Simulation summary

[r2SCAN + SOC] orthorhombic Rb-Pd-Bi compound Rb2PdBi2 (Cmcm, No. 63): hole-band spin splitting = 0.00 meV, valence-band spin-splitting coefficient α = 0.00 eV Å, conduction-band spin splitting Δc = 0.00 meV, spin-splitting parameter α of the conduction band = 0.00 eV Å
[r2SCAN+rVV10] monoclinic cesium neptunium plutonium chloride (CsNpPuCl6) (C2/c, No. 15): E above hull = 93 meV per atom, atomization energy per atom = 4.28 eV atom⁻¹, density = 4.14 g/cc, E_form (SOC) = -2.295 eV atom⁻¹
[HSE06+D3(BJ)] monoclinic vanadium tin sulfide (V2Sn3S10) (C2/m, No. 12), nanosheet, 1 layer (remark: doubtful: it includes the strain energy of another functional's geometry): E_f = -0.7 eV atom⁻¹
[DFT-r2SCAN] Fe3Ni2 (P4/mmm): λ_dip (reflectance) = 410 nm, reflectivity at the bottom of the spectral dip = 53 %
[DFT-r2SCAN] trigonal Ag-Au compound Ag2Au (P-3m1, No. 164): single-crystal elastic constant C13 = 93.39 GPa, single-crystal elastic constant C33 = 180.8 GPa, single-crystal elastic constant C44 = 26.92 GPa, ν (Hill average) = 0.395, speed of sound (longitudinal, polycrystalline) = 3.446 km s⁻¹, transverse sound velocity vt of the polycrystalline aggregate = 1.435 km s⁻¹
[r2SCAN shifted to the HSE06 gap] triclinic Mn3Pr2S12Sb4 (P-1, No. 2) (remark: 4f levels left out): theoretical blueshift of the absorption onset from the bandgap = 0.38 eV, direct absorption edge (α = 10 μm⁻¹) = 2.54 eV, direct contribution to the absorption coefficient at 589 nm = 0.85 per μm, limiting efficiency of a 0.5-micrometre-thick solar cell based on the direct absorption spectrum = 16.7 %
[DFT-r2SCAN] CePtGe (Pmmn), Ge and Pt on each other's sites, charge: 0: close anti-site pair energy = 1.27 eV
[DFT-PBEsol] MoIr3 (P63/mmc): lowest q = 0 optical phonon frequency ν_opt (minus sign if imaginary) = 105.0 1/cm
[full matrix elements in PBEsol, on HSE06's bands] zinc-blende gallium(III) nitride: electron mobility calculated with full electron–phonon matrix elements = 2000 cm²/Vs, hole mobility calculated with full matrix elements = 98 cm²/Vs
[r2SCAN+DMFT at 600 K with a fixed double counting, paramagnetic] cubic V-Re-Mn compound VRe2Mn (Fm-3m, No. 225), double counting: fixed, bands: r2scan, kelvin: 600: theoretical paramagnetic-phase band gap from dynamical mean-field theory = 0.0 eV, local magnetic moment at long times in dynamical mean-field theory = 1.43 μB, DMFT instantaneous local magnetic moment = 2.33 μB
[r2SCAN with HSE06 band edges] Li2CaGeO4 (I-42m), Ni on Li's site: charge-state transition level (2+/1+) referenced to the VBM = 0.88 eV, charge-state transition level (2+/1+) under the CBM = 5.30 eV, charge-state transition level (1+/0) referenced to the VBM = 3.56 eV, charge-state transition level (1+/0) under the CBM = 2.61 eV, charge-state transition level (2-/3-) referenced to the VBM = 6.00 eV
[AM05] rhombohedral Sr-Pt-Al compound Sr2PtAl (R3m, No. 160): atomic volume = 33 Å3/atom
[r2SCAN+rVV10] Sb2Se3 (P21/c): density of states effective mass of holes = 1.2 m_e, effective DOS Nv (T = 300 K) = 3.4e+19 cm⁻³, energy separation ΔE to the next valence band = 0.16 eV
[r2SCAN + SOC] monoclinic lithium iron iridium oxide (Li4FeIrO6) (C2, No. 5): magnetocrystalline anisotropy K = 7.65 MJ/m³, MAE = 2.6 meV per magnetic atom
[r2SCAN with HSE06's shift] amorphous 64.4SiO2·22.6GeO2·7.3Y2O3·5.6B2O3 (remark: a learned potential made the glass): theoretical E_Tauc = 6.129 eV, RI at 633 nm = 1.576
[vdW-DF3-opt2] zinc-blende BeS (F-43m): theoretical energy band gap = 3.1 eV [observed: band gap 5.5 eV]